DFT results

Calculations on tetragonal Hf4 Pd1 Zr1 (space group P4/mmm, tetragonal) with DFT-r2SCAN yield a number of electrons per f.u. not assigned to any atom of 0.32. With DFT-r2SCAN, we obtain for tetragonal Ag2 Ba5 Ga1 (space group I4/mcm, tetragonal) a number of electrons per f.u. not assigned to any atom of 0.05. With DFT-r2SCAN, we obtain for orthorhombic Ca1 Ga6 Mg6 (space group Immm, orthorhombic) a number of electrons per f.u. not assigned to any atom of 0.59. Calculations on La2Mg6Sn3 (space group P-62m) with DFT-r2SCAN yield a number of electrons per f.u. not assigned to any atom of 1.78. With DFT-r2SCAN, we obtain for tetragonal La4 Sc1 Y15 (space group P4/mmm, tetragonal) a number of electrons per f.u. not assigned to any atom of 0.07. Calculations on La8As3Se4 (space group C2/m) with r²SCAN+rVV10 yield a number of electrons per f.u. not assigned to any atom of 0.21.